Computed values

Q: What does r²SCAN+rVV10 with HSE06 band edges give for a V_Ga center in GaS in R-3m (remark: further charges may be stable)?
A: The emission linewidth at 300 K for hole capture by the -3 charge state is 0.37 eV.

Task: estimate the r²SCAN with spin–orbit coupling result for electrons in Ge2OF5 in C2/m.
Answer: S (300 K, doping 1e+18 cm⁻³) -424 μV K⁻¹, S (300 K, doping 1e+19 cm⁻³) -232 μV K⁻¹ and S (300 K, doping 1e+20 cm⁻³) -79 μV K⁻¹

Task: estimate the r2SCAN result for a (10-14)-oriented surface of AsPtY in P6_3/mmc (outermost layer PtAs, subsurface PtAs and 4 Y).
Answer: γ_surf 1.1 J/m^2

Q: What does r²SCAN+rVV10 give for CH5SeSBr3 in P1?
A: The per-atom electron population of the occupied C(2p) states is 3.4, the per-atom electron population of the occupied H(1s) states is 0.6, the occupied H 1s band center relative to the valence band maximum is -6.18 eV, the per-atom electron population of the occupied Se(4p) states is 3.8, the occupied Se 4p band center relative to the valence band maximum is -3.30 eV and the per-atom electron population of the occupied S(3p) states is 3.9.

Q: What does r2SCAN give for the (110) surface of ErWB4 in Cmmm?
A: The γ_surf is 2.8 J/m^2.

Q: What does r2SCAN give for YNi2Cu in R-3m?
A: The E_form is -0.2 eV/atom.

Task: estimate the r²SCAN with HSE06 band edges result for interstitial H in KBePO4 in Pna21.
Answer: zero-phonon line (ZPL) for hole capture at q = -1 3.78 eV and emission linewidth at 300 K for hole capture by the -1 charge state 0.96 eV

Task: estimate the r²SCAN+U result for CdCrF5 in C2/c.
Answer: magnetization M 0.0 μB/atom

Q: What does r2SCAN give for Co3Ga16Gd4 in P4/mmm?
A: The ρλ product along the least favorable axis is 103 ×10⁻¹⁶ Ω m².

Task: estimate the r²SCAN+rVV10 result for the (010) surface of MgSiAsP in Cc.
Answer: valence band maximum below the vacuum level 5.6 eV

Task: estimate the r2SCAN result for Au2BiIn in Pm.
Answer: ρλ product along the least favorable axis 14.0 ×10⁻¹⁶ Ω m²

Q: What does r2SCAN give for F6InKZn in P-31c?
A: The magnitude of CQ(Zn) is 2.67 MHz, the position of the highest-frequency peak in the zinc NQR spectrum is 0.800 MHz, the EFG Vzz (In) is 4.06 ×10²¹ V/m², the asymmetry parameter η of the In EFG tensor is 0.00, the magnitude of CQ(In) is 75.8 MHz and the position of the highest-frequency peak in the indium NQR spectrum is 12.6 MHz.

Task: estimate the r2SCAN result for FeTa2S6 in Cm.
Answer: bulk elastic modulus 37 GPa

Q: What does r²SCAN shifted to the HSE06 gap give for Eu2NbO7Sc in Imma?
A: The theoretical absorption onset relative to the band gap is 0.27 eV, the direct absorption onset at α = 10 μm⁻¹ is 3.22 eV, the direct optical absorption coefficient α at λ = 589 nm is 0.00 per μm and the ideal PCE at 0.5 μm absorber thickness (direct transitions only) is 5.9 %.

Q: What does r2SCAN give for B6Nb2Ta2Ti in Cmmm?
A: The L* (CIELAB colour) is 76, the a* (CIELAB colour) is 2, the CIELAB b* (+ yellow, − blue) is 5 and the chroma in the CIE L*a*b* colour space is 5.

Task: estimate the r2SCAN result for CrNi4Zr in F-43m.
Answer: magnitude of CQ(Cr) 1.28 MHz, position of the highest-frequency peak in the chromium NQR spectrum 0.659 MHz, EFG Vzz (Ni) -1.06 ×10²¹ V/m², asymmetry parameter η of the Ni EFG tensor 0.22, magnitude of CQ(Ni) 4.15 MHz and position of the highest-frequency peak in the nickel NQR spectrum 2.09 MHz

Task: estimate the r2SCAN result for Hf3Zn2Ga4 in C2/m.
Answer: theoretical band-gap energy 0.0 eV

Task: estimate the HSE06 result for Ag2AuNi in P4/mmm (P = 1.5 GPa).
Answer: average Fermi velocity 7.152 10⁵ m/s

Q: What does r2SCAN give for Ca3Ge2In3Pt in P-62m?
A: The magnitude of CQ(In) is 185 MHz, the position of the highest-frequency peak in the indium NQR spectrum is 30.4 MHz, the EFG Vzz (Ge) is -14.4 ×10²¹ V/m², the asymmetry parameter η of the Ge EFG tensor is 0.00, the magnitude of CQ(Ge) is 68.2 MHz and the position of the highest-frequency peak in the germanium NQR spectrum is 11.4 MHz.

Q: What does r²SCAN+U give for MnO9Sr3Ti2 in P-3m1?
A: The O c-axis RMS displacement at 298 K is 0.084 angstrom and the O RMS displacement ⊥ c at 298 K is 0.084 angstrom.

Q: What does HSE06 give for rock-salt ClLi in Fm-3m?
A: The ε∞ is 2.83, the index of refraction is 1.68, the birefringence Δn is 0.000, the reflectance in the transparent region below the gap is 0.065 and the electronic polarisability is 3.02 Å³ per formula unit.
Measurements on it find an electronic permittivity of 2.7 (NaCl type, infrared reflectivity oscillator fit) and a refractive index of 1.662 (at 589 nm, 298 K).

Q: What does r²SCAN+rVV10 give for the (010) surface of Ca2MnO4 in Pbam (4.6 Å film)?
A: The valence band maximum below the vacuum level is 4.3 eV.

Q: What does r2SCAN give for K8ZnTl10 in P4/nnc?
A: The electron effective mass for density of states calculations is 0.58 m_e, the CB effective density of states at 300 K is 1.1e+19 cm⁻³, the CB1–CB2 separation is 0.13 eV, the hole effective mass mh* is 0.99 m_e, the hole density-of-states effective mass is 3.1 m_e and the effective density of states in the valence band at 300 K is 1.4e+20 cm⁻³.

Q: What does r²SCAN+U give for Mn2SiO4 in Pnma?
A: The magnetization M is 0.0 μB/atom.

Q: What does r²SCAN+rVV10 give for ClHg2O in C2/c (remark: elastically unstable)?
A: The stiffness matrix element C11 is 50.4 GPa, the stiffness matrix element C12 is 24.1 GPa, the stiffness matrix element C13 is 15.8 GPa, the stiffness matrix element C22 is 17.9 GPa, the stiffness matrix element C23 is 15.4 GPa and the stiffness matrix element C33 is 49.7 GPa.

Task: estimate the r²SCAN+rVV10 result for PmTeCl in P4/nmm.
Answer: electron effective mass for density of states calculations 0.42 m_e, CB effective density of states at 300 K 6.8e+18 cm⁻³, CB1–CB2 separation 1.28 eV, hole effective mass mh* 0.43 m_e, hole density-of-states effective mass 1.1 m_e and effective density of states in the valence band at 300 K 2.9e+19 cm⁻³

Task: estimate the r2SCAN result for orthorhombic CaHfO3.
Answer: one-dimensional rms displacement of Ca atoms at 298 K 0.084 angstrom, one-dimensional rms displacement of Hf atoms at 298 K 0.055 angstrom and one-dimensional rms displacement of O atoms at 298 K 0.082 angstrom

Q: What does r²SCAN shifted to the HSE06 gap give for Na2O12Se4Zn3 in C2/c?
A: The 589 nm index of refraction with vibration direction approximately normal to (100) is 1.76, the refractive index at 6° from [001] at a wavelength of 589 nm is 1.84 and the index of refraction along b at a wavelength of 589 nm is 1.86.

Task: estimate the phonons at Γ and the response to a field (r²SCAN+rVV10) result for SnTe in Pnma (temperature: 300, bands: hse06, carriers: holes, doping: 19).
Answer: static dielectric constant used in AMSET 38.1 and effective polar phonon frequency in energy units 17 meV

Task: estimate the r2SCAN result for a (010)-oriented surface of AlO4Ta in Pbcn (outermost layer 2 O, subsurface Al, from the bulk band edges).
Answer: valence band maximum below the vacuum level 7.1 eV

Q: What does r2SCAN give for RhSr2Zn5 in I4mm?
A: The ρλ product along the least favorable axis is 41.2 ×10⁻¹⁶ Ω m².

Task: estimate the r²SCAN with spin–orbit coupling result for HfNi4Sb4Ti2 in I-42m (remark: The undoped crystal's own electrons and holes change the coefficient by 10 μV/K or more up to 10¹⁸ per cm³ at 600 K and up to 10¹⁹ at 900 K, and the second set's often at heavier doping and lower temperature too. Those values, of which some even have their sign reversed, hang on the gap, and on giving electrons and holes the same relaxation time. HSE06 gives these bands a gap of 0.88 eV).
Answer: σa/τ (undoped, 600 K) 0.0078 ×10¹⁸ per Ω m s, σa/τ (undoped, 900 K) 0.17 ×10¹⁸ per Ω m s, conductivity-to-relaxation-time ratio (undoped, c direction, 600 K) 0.014 ×10¹⁸ per Ω m s and conductivity-to-relaxation-time ratio (undoped, c direction, 900 K) 0.28 ×10¹⁸ per Ω m s